Crystal; Symmetry; Functional; Result
ZrS(001) (P4/nmm)/RuAl(110) (Pm-3m) interface; -; r²SCAN+rVV10; "work of separation 1.93 J/m²; shortest distance across 2.25 Å; contact potential -1.48 eV"
HfTiN2; P4/mmm; r²SCAN; "shear modulus 181 GPa; Young's modulus 448 GPa"